First-principles data

Calculations on AgAlTe2 (I-42d) with DFT-LDA yield a unit cell volume of 465.8 Å³ and a number of atoms in the cell of 16. Calculations on LaLu5IrTe2 (Amm2) with DFT (r2SCAN) yield a unit cell volume of 471.3 Å³ and a number of formula units Z of 2. Calculations on ω-tungsten diboride with DFT (PBE) yield a unit-cell volume of 110.9 Å³ and a number of atoms in the cell of 12. Calculations on hexagonal YRh6Si4 (P-6m2, no. 187) with DFT (r2SCAN) yield a unit cell volume (Z = 1) of 158.1 Å³. Calculations on Bi2WO6 (Pca21) with BEEF-vdW yield a unit-cell volume of 536.4 Å³ and a number of atoms in the cell of 36. Calculations on NaCl-type lanthanum monoarsenide with DFT-LDA yield a conventional cell volume (8 atoms) of 223.1 Å³ and a volume per atom of 27.89 Å³. With DFT (r2SCAN), we obtain for herderite (CaBe(PO4)F) a unit-cell volume of 353.6 Å³ and a number of formula units Z of 4. With DFT-LDA, we obtain for tetragonal MgPtGa (I4mm, no. 107) a cell volume V of 92.02 Å³, a number of formula units Z of 2 and a volume per atom of 15.34 Å³. With CHGNet 0.3.0 (machine-learned potential), we obtain for trigonal NiCuSb2 (P-3m1, no. 164) a unit cell volume (Z = 1) of 74.11 Å³ and a volume per atom of 18.53 Å³. Calculations on Y2PdSb2 (P-4m2) with r2SCAN+rVV10 yield a unit cell volume of 130.8 Å³ and a number of atoms in the cell of 5. With SevenNet-0 (machine-learned potential), we obtain for Sc4N (Cmce) (remark: doubtful: it relaxed to a cell whose proportions differ from the given one's by over 8%) a unit cell volume (20 atoms) of 388.8 Å³. With DFT (PBEsol), we obtain for cubic columbium carbide a conventional cell volume of 87.71 Å³ and a number of atoms in the cell of 8.